* VRuP (Pnma, No. 62): r²SCAN, from the Fermi surface mean plasma frequency 1.30 eV
* LaCuBi2 (P4/nmm, No. 129): r²SCAN+rVV10, from the Fermi surface mean plasma frequency 5.00 eV
* Nb8Pd (Fmmm, No. 69): PBEsol, from the Fermi surface mean plasma frequency 6.25 eV
* D022 TiAl3: r²SCAN, from the Fermi surface mean plasma frequency 4.41 eV
* CoNiP (P4/nmm, No. 129): r²SCAN, from the Fermi surface mean plasma frequency 2.87 eV
* CaMgCu3Zn (P-6m2, No. 187): r²SCAN, from the Fermi surface mean plasma frequency 6.42 eV
* Ir2BeGa (Fm-3m, No. 225): PBE, from the Fermi surface mean plasma frequency 7.33 eV
* CaPd5 (P6/mmm): r²SCAN+rVV10, from the Fermi surface mean plasma frequency 4.99 eV
* Mn2PdH (I-4m2): r²SCAN, from the Fermi surface mean plasma frequency 4.42 eV
* Y2Ir (Pbcm, No. 57): r²SCAN, from the Fermi surface mean plasma frequency 2.52 eV
* MoReGa5Ge (Cmmm, No. 65): r²SCAN, from the Fermi surface mean plasma frequency 2.14 eV